Task: estimate the DFT-HSE06 result for Nb2NiSe4 (C2/m).
Answer: calculated band-gap energy 0.00 eV

Q: What does DFT-r2SCAN give for ErTl3 (Pm-3m)?
A: The PDOS(E_F) of erbium 5d orbitals per eV per atom of Er is 0.68, the PDOS(E_F) of thallium 6s orbitals per eV per atom of Tl is 0.072 and the PDOS(E_F) of thallium 6p orbitals per eV per atom of Tl is 0.30.

Q: What does r2SCAN+rVV10 give for Cs3Er2I9 (P63/mmc)?
A: The average on-site IFC (Cs) is 11 N/m, the average on-site IFC (Er) is 128 N/m and the average on-site IFC (I) is 49 N/m.

Q: What does r2SCAN+rVV10 give for a hexagonal YSi2(10-10)/GdFeO3-type SrRuO3(010) junction?
A: The interfacial work of separation is 3.28 J/m2, the shortest distance across the interface is 1.73 Å and the Φ(YSi2) − Φ(SrRuO3) is -0.26 eV.

Q: What does r2SCAN+rVV10 give for AgGaI3Br (P1)?
A: The V_zz at the Br nucleus is 34.9 ×10²¹ V/m², the quadrupole asymmetry parameter for bromine is 0.50, the magnitude of e²qQ/h at the Br site is 260 MHz and the highest-frequency Br NQR line is 136 MHz.

Q: What does DFT-r2SCAN give for Ta2Fe6B (I4/mmm)?
A: The formation enthalpy is 0.08 eV/atom.

Q: What does r2SCAN+rVV10 give for Cs3LiMg2Br8 (P-3m1)?
A: The splitting of the top two valence bands is 0.01 eV.

Task: estimate the DFT-PBEsol result for HfZrNb2Sn2 (I4mm).
Answer: N(E) within ~0.4 eV of E_F 0.573 states/eV per atom